DFT results

LiAlCl4 (P2_1/c, #14), conduction electrons
functional: r2SCAN+SOC
thermopower at 600 K for a doping level of 1e+18 cm⁻³: -494 uV/K
thermopower at 600 K for a doping level of 1e+19 cm⁻³: -298 uV/K
thermopower at 600 K for a doping level of 1e+20 cm⁻³: -124 uV/K

Pb2(SeO4)F2 (C2/c), holes
functional: r2SCAN+SOC
thermopower at 600 K for a doping level of 1e+18 cm⁻³: 658 uV/K
thermopower at 600 K for a doping level of 1e+19 cm⁻³: 460 uV/K
thermopower at 600 K for a doping level of 1e+20 cm⁻³: 262 uV/K
thermopower at 600 K for a doping level of 1e+21 cm⁻³: 78 uV/K